DFT results

At the r²SCAN level, Zr₆TiIn intermetallic (P4/mmm, tetragonal) shows a plasma frequency of 2.30 eV, a rms Fermi velocity of 1.97 ×10⁵ m/s, a resistivity times mean free path of 19.9 ×10⁻¹⁶ Ω m², a lowest plasma frequency of 2.17 eV, a highest plasma frequency of 2.36 eV and a resistivity times mean free path along best axis of 18.6 ×10⁻¹⁶ Ω m². According to HSE, C₁₃H₁₄N₄O₄ (P-1, triclinic) has a calculated least direct gap of 2.56 eV and a calculated band gap with spin-orbit coupling of 2.52 eV. At the GGA-PBEsol level, S at the O position (S_{O}) (site 7 of 9) in yttrium lutetium oxide (YLuO₃) (Cm, monoclinic) (1-in-18 replacement) shows a calculated widest gap near the Fermi level of 3.460 eV and a calculated gap between filled and empty levels of 3.460 eV. At the r²SCAN+rVV10 level, P212121 As2O5(101) on P312 SrGeTeO6(0001) shows a work of separation of 1.17 J/m², a shortest distance across of 1.65 Å and an interface dipole of 3.51 eV. At the strained cells' stresses (r²SCAN) level, ordered RbTe₀.₅S₀.₅ (Pnma, orthorhombic) shows a longitudinal modulus, as AMSET was given it of 28 GPa. At the rVV10 level, a neutral S-on-Se antisite (S_{Se}) (site 3 of 3) in ordered NbS₀.₅Se₁.₅ (P-6m2, hexagonal) (36-atom supercell, referenced to the pure elements) shows a defect formation energy of -0.57 eV. According to r²SCAN with HSE06 band edges, an interstitial H atom (Hᵢ) in lutetium gallium sulfide (Lu₅GaS₉) (P-1, triclinic) has a transition level above valence band (+1/-1) of 2.02 eV and a transition level below conduction band (+1/-1) of 0.74 eV. At the r²SCAN level, SrAs₂O₆ (P6₃/mcm, hexagonal) shows a hole mass (in the ab plane) of 9.8 m_e and a hole mass (along c) of 2.6 m_e. According to GGA-PBEsol, Li₃TaSe₂Te₂ (Cmm2, orthorhombic) (+1.5% strain along the [010] axis, no transverse cell relaxation) (remark: without LO-TO splitting) has a top optical phonon of 379 cm⁻¹. According to r²SCAN, BaPtAl₂ intermetallic (R-3m, rhombohedral) has a field gradient Vzz (Ba) of -10.1 ×10²¹ V/m², a field gradient's asymmetry (Ba) of 0.00, a quadrupole coupling size (Ba) of 57.8 MHz, a highest NQR line (Ba) of 28.9 MHz, a field gradient Vzz (Al) of 3.93 ×10²¹ V/m² and a field gradient's asymmetry (Al) of 0.00. According to r²SCAN+rVV10, the (10-2) surface plane of SbAs₃Se₆ (P2₁/m, monoclinic) (terminated by Se over Sb) has a tensile surface stress averaged over directions of 0.2 N/m. At the PET-OMat-S (machine-learned potential) level, RuAl₇ intermetallic (P4/mmm, tetragonal) shows a volume of 15.4 Å³ per atom. At the r²SCANh level, GaAl₅N₅P (R3, rhombohedral) shows a calculated band gap of 3.37 eV. According to GGA-PBEsol, the (100) surface of La3Al2Sn2 (Immm) (11.0 Å film) has a surface energy of 1.08 J/m². At the r²SCAN level, potassium lithium silver fluoride (KLi₄Ag₃F₁₂) (Im-3, cubic) shows a magnetisation of 0.10 T and a spin polarisation at Fermi level of 100 %. At the r²SCAN+rVV10 level, C₆H₈NNaO₅ (Ima2, orthorhombic) shows a mean electron mass of 3.60 electron masses.